Computed values

At the DFT (r2SCAN) level, monoclinic Hf-Zr compound HfZr (C2/m) shows a maximum ρλ over the transport axes of 15.8 ×10⁻¹⁶ Ω m².
According to r2SCAN with HSE06 band edges, Pd vacancy in BaPdTeO6 (P312) (in equilibrium with the phases into which the crystal would decompose) (remark: further charges may be stable) has a defect formation energy with EF halfway between the VBM and CBM of 5.74 eV.
According to rVV10, NbV2S6 (Cm) has a ΔEf of -1.04 eV atom⁻¹.
According to SevenNet-l3i5 (machine-learned potential), tetragonal silver bismuth fluoride AgBiF4 (I41/amd) has a lowest zone-centre optic mode frequency (negative when imaginary) of 24.80 cm^-1.
At the DFT (r2SCAN) level, Ca3Ag7Al2 (R-3m) shows a volume per atom of 20.8 Å³/atom.
According to DFT (r2SCAN), monoclinic Mn-Pd-Al compound MnPd4Al (C2/m) has a 3d-projected local density of states at the Fermi level per eV per manganese atom of 0.19, a 4d-projected local density of states at the Fermi level per eV per palladium atom of 0.20 and a 3p-projected local density of states at the Fermi level per eV per aluminum atom of 0.33.
At the hybrid DFT (HSE06) level, monoclinic lithium silver mercury fluoride Li2Ag2HgF6 (C2/m) shows a calculated band gap Eg of 2.52 eV.
At the hybrid DFT (HSE06) level, orthorhombic Ga6PAs4Sb (Pmm2) shows a calculated max. energy gap near EF of 1.157 eV and a calculated HOMO-LUMO energy gap ΔEHL of 1.157 eV.
At the DFT (r2SCAN) level, orthorhombic Pt-Au-In compound PtAu6In (Amm2) shows a DOS at the Fermi level (SOC included) of 0.34 per eV per atom.
At the r2SCAN with HSE06 band edges level, WC on top of AlGaN2(0001) (remark: this method failed its lab check) shows a barrier height ΦBn of 1.97 eV and a barrier height ΦBp of 2.21 eV.
According to hybrid DFT (HSE06), cubic Rb2KSbBr6 (Fm-3m) has a calculated band gap Eg of 3.60 eV.
According to hybrid DFT (HSE06), the (010) surface of La6NO5 (C2/m) (10.9 Å film) has a DOS near EF (about ±0.2 eV) of 0.516 states/eV per atom.
According to a dielectric-dependent hybrid with spin–orbit coupling, the LaScO3/YLu0.75Ga0.25O3 interface grown on YLu0.75Ga0.25O3(001) (remark: this method failed a lab check: barrier for electrons) has a CBO (YLu0.75Ga0.25O3 relative to LaScO3) of 0.066 eV.
According to r2SCAN+U, Suzuki-type Na6MnCl8 has a root-mean-square displacement of Na along one axis at 298 K of 0.146 angstrom, a root-mean-square displacement of Mn along one axis at 298 K of 0.125 angstrom and a root-mean-square displacement of Cl along one axis at 298 K of 0.130 angstrom.
According to DFT (r2SCAN), tetragonal sodium manganese tin sulfide Na2MnSnS4 (I-4) ((001) biaxial strain, ε = +3%) has a net spin moment of 0.00 μ_B/atom.
At the DFT (r2SCAN) level, orthorhombic Y-Ru-Zn compound Y3Ru2Zn3 (Cmcm) shows an unscreened free-electron (Drude) plasma energy of 3.13 eV, a minimum Drude plasma frequency over polarization directions of 2.60 eV, a lowest plasmon frequency of 13.31 eV, a LSPR quality factor −ε′/ε″ (λ = 633 nm) of 0.07, a total solar absorptance of an opaque surface of 41 % and a luminous transmittance T_lum for a 10 nm thin film of 21 %.
At the DFT (r2SCAN) level, hexagonal Ga2P3O9F3 (P63/m) shows a square root of the c-axis mean-square displacement (MSD) of Ga at 298 K of 0.071 angstrom, a 298 K rms displacement ⟨u_⊥c²⟩^(1/2) of gallium atoms of 0.095 angstrom, a square root of the c-axis mean-square displacement (MSD) of P at 298 K of 0.082 angstrom, a 298 K rms displacement ⟨u_⊥c²⟩^(1/2) of phosphorus atoms of 0.077 angstrom, a square root of the c-axis mean-square displacement (MSD) of O at 298 K of 0.101 angstrom and a 298 K rms displacement ⟨u_⊥c²⟩^(1/2) of oxygen atoms of 0.113 angstrom.
At the DFT (r2SCAN) level, Ag2CdSnSe2Te2 (Fmm2) (remark: without LO-TO splitting) shows a maximum zone-center phonon frequency (no LO-TO splitting) of 206 cm^-1.
According to DFT (r2SCAN), the Sc_Hf–H_i center in hafnium zirconium oxide HfZrO4 (Pc) (ordered mixed crystal) has a metastable acceptor ionization energy (0/-1) of 4.56 eV and a metastable (-1/-2) thermodynamic transition level above the valence band edge of 2.24 eV.
At the DFT (r2SCAN) level, monoclinic KTeO2Br (P21/m) shows a shortest Te–O bond length of 1.81 angstrom, a shortest K–O bond length of 2.74 angstrom and a shortest Te–Br bond length of 3.10 angstrom.
According to vdW-DF2, the Mg_Sr defect in triclinic Ba-Sr-Ca compound Ba5Sr4Ca4 (P-1) (site fraction 1/8) has a DOS near EF (about ±0.4 eV) of 1.243 states/eV per atom.
According to hybrid DFT (HSE06), CaCuO2 (P4/mmm) (+1.5% uniaxial strain along [110], other dimensions held) has a calculated band gap Eg of 0.00 eV. Measurements on unstrained CaCuO2 (P4/mmm) find a band gap of 1.5 eV.
According to hybrid DFT (HSE06), the Mg_Si–P_C center in 4H-SiC has a (+2/+1) thermodynamic transition level above the valence band edge of 0.07 eV, a (+2/+1) thermodynamic transition level below the conduction band edge of 3.07 eV, a (+1/0) thermodynamic transition level above the valence band edge of 0.44 eV, a donor ionization energy (+1/0) of 2.70 eV, an acceptor ionization energy (0/-1) of 0.86 eV and a (0/-1) thermodynamic transition level below the conduction band edge of 2.28 eV.
According to DFT (r2SCAN), HgZnS2 (I-42d) (at 300 K) has a median free path of the heat carriers of 16 nm, a thermal-conductivity-weighted median phonon group velocity of 1.7 km/s and a median lifetime of heat-carrying phonons of 11 ps.